First-principles data

Q: What does r2SCAN+rVV10 give for orthorhombic Li2MnN2 (Ibam)?
A: The unit cell volume is 198.4 Å³ and the number of formula units Z is 4.

Q: What does PBEsol give for orthorhombic BaCu2Te2 (Pnma)?
A: The cell volume is 495.6 Å³ and the number of formula units Z is 4.

Q: What does r2SCAN+U+rVV10 give for monoclinic RbTi2Cl7 (P21/m)?
A: The unit-cell volume (20 atoms) is 509.0 Å³ and the volume per atom is 25.45 Å³.

Q: What does r2SCAN-L give for monoclinic Mg2SnO3 (P2/m)?
A: The conventional cell volume is 146.3 Å³, the number of formula units Z is 2 and the volume per atom is 12.19 Å³.

Q: What does r2SCAN give for 1T'-tantalum(IV) telluride (C2/m)?
A: The unit cell volume is 513.2 Å³ and the number of atoms in the cell is 18.

Q: What does r2SCAN+D3(BJ) give for AlGa2N3 (Cmc21)?
A: The cell volume (Z = 4) is 262.7 Å³.

Task: estimate the r2SCAN result for tetragonal PbCu2O4 (I41/a).
Answer: conventional cell volume (28 atoms) 305.8 Å³

Q: What does rev-vdW-DF2 give for TaNbS2Se2 (Cm)?
A: The unit-cell volume (12 atoms) is 252.1 Å³.

Q: What does PBEsol give for CoNiGe (P-62m)?
A: The conventional cell volume (Z = 3) is 102.2 Å³ and the volume per atom is 11.35 Å³.

Q: What does r2SCAN+D3(BJ) give for rhombohedral GaAlO3 (R3m)?
A: The unit cell volume (hexagonal axes, 15 atoms) is 150.4 Å³.

Task: estimate the PET-OMAD-S (machine-learned potential) result for hexagonal Zr3Ti3Al2Si (P-62m).
Answer: volume of the conventional unit cell 164.2 Å³ and number of atoms in the cell 9

Q: What does r2SCAN give for monoclinic BaCaNi (P21/m)?
A: The cell volume V (Z = 2) is 213.2 Å³.

Q: What does HSE12s give for tetragonal MgCdRh2N2 (P4/mmm)?
A: The cell volume is 80.72 Å³ and the number of formula units Z is 1.

Task: estimate the EAM (force field) result for CuAgAl12 (C2/m).
Answer: cell volume V (Z = 2) 456.4 Å³ and volume per atom 16.30 Å³

Q: What does r2SCAN give for rhombohedral MgTi3O6 (R3)?
A: The unit-cell volume (hexagonal axes, 30 atoms) is 308.7 Å³.

Task: estimate the PBEsol result for orthorhombic Sr2ZnPAs (Cmc21).
Answer: cell volume V (Z = 4) 509.2 Å³ and volume per atom 25.46 Å³